DFT results

formula	symmetry	method	result
yuanjiangite (AuSn)	-	r²SCAN	wavenumber of the most intense Raman band 105 cm^-1
Zn2TiON2	Cmc21	r²SCAN	wavenumber of the most intense Raman band 801 cm^-1; area fraction of the most intense Raman line in per cent 39; scattering efficiency per unit path length and solid angle of the strongest Raman peak 590 ×10⁻⁹ per cm per sr; sum of the scattering efficiencies of all Raman lines 1500 ×10⁻⁹ per cm per sr; directionally averaged high-frequency permittivity 5.87
Y2(CN2)3 (yttrium carbodiimide)	C2/m	r²SCAN	wavenumber of the most intense Raman band 242 cm^-1; area fraction of the most intense Raman line in per cent 18; scattering efficiency per unit path length and solid angle of the strongest Raman peak 300 ×10⁻⁹ per cm per sr; sum of the scattering efficiencies of all Raman lines 1600 ×10⁻⁹ per cm per sr; directionally averaged high-frequency permittivity 4.21
SrAl4Sb2O12	I4/m	r²SCAN	wavenumber of the most intense Raman band 782 cm^-1; area fraction of the most intense Raman line in per cent 23; scattering efficiency per unit path length and solid angle of the strongest Raman peak 58 ×10⁻⁹ per cm per sr; sum of the scattering efficiencies of all Raman lines 250 ×10⁻⁹ per cm per sr; directionally averaged high-frequency permittivity 3.25
SrCaP2	P-62m	r²SCAN+rVV10 and r²SCAN	wavenumber of the most intense Raman band 212 cm^-1; area fraction of the most intense Raman line in per cent 23; scattering efficiency per unit path length and solid angle of the strongest Raman peak 500 ×10⁻⁹ per cm per sr; sum of the scattering efficiencies of all Raman lines 2100 ×10⁻⁹ per cm per sr; directionally averaged high-frequency permittivity 6.88
HIO3 (iodic acid)	P212121	r²SCAN+rVV10 and r²SCAN	wavenumber of the most intense Raman band 758 cm^-1; area fraction of the most intense Raman line in per cent 21; scattering efficiency per unit path length and solid angle of the strongest Raman peak 1200 ×10⁻⁹ per cm per sr; sum of the scattering efficiencies of all Raman lines 5700 ×10⁻⁹ per cm per sr; directionally averaged high-frequency permittivity 4.08
CdSiAsP	Cc	r²SCAN	wavenumber of the most intense Raman band 269 cm^-1; area fraction of the most intense Raman line in per cent 15; scattering efficiency per unit path length and solid angle of the strongest Raman peak 420 ×10⁻⁹ per cm per sr; sum of the scattering efficiencies of all Raman lines 2800 ×10⁻⁹ per cm per sr; directionally averaged high-frequency permittivity 10.45
bikitaite (LiAlSi2O6·H2O)	P1	r²SCAN	wavenumber of the most intense Raman band 3449 cm^-1; area fraction of the most intense Raman line in per cent 21; scattering efficiency per unit path length and solid angle of the strongest Raman peak 18 ×10⁻⁹ per cm per sr; sum of the scattering efficiencies of all Raman lines 86 ×10⁻⁹ per cm per sr; directionally averaged high-frequency permittivity 2.31
Zn2SnSe4	I-4	r²SCAN+rVV10 and r²SCAN	wavenumber of the most intense Raman band 200 cm^-1; area fraction of the most intense Raman line in per cent 39; scattering efficiency per unit path length and solid angle of the strongest Raman peak 6000 ×10⁻⁹ per cm per sr; sum of the scattering efficiencies of all Raman lines 15000 ×10⁻⁹ per cm per sr; directionally averaged high-frequency permittivity 7.25
MgHgSe2	Cm	r²SCAN+rVV10 and r²SCAN	wavenumber of the most intense Raman band 55 cm^-1; area fraction of the most intense Raman line in per cent 55; scattering efficiency per unit path length and solid angle of the strongest Raman peak 1300 ×10⁻⁹ per cm per sr; sum of the scattering efficiencies of all Raman lines 2300 ×10⁻⁹ per cm per sr; directionally averaged high-frequency permittivity 6.66
Mg2TeSe	I-42d	r²SCAN+rVV10 and r²SCAN	wavenumber of the most intense Raman band 272 cm^-1; area fraction of the most intense Raman line in per cent 59; scattering efficiency per unit path length and solid angle of the strongest Raman peak 96 ×10⁻⁹ per cm per sr; sum of the scattering efficiencies of all Raman lines 160 ×10⁻⁹ per cm per sr; directionally averaged high-frequency permittivity 4.67
ErTaO4	P2/c	r²SCAN	wavenumber of the most intense Raman band 820 cm^-1; area fraction of the most intense Raman line in per cent 31; scattering efficiency per unit path length and solid angle of the strongest Raman peak 230 ×10⁻⁹ per cm per sr; sum of the scattering efficiencies of all Raman lines 730 ×10⁻⁹ per cm per sr; directionally averaged high-frequency permittivity 4.33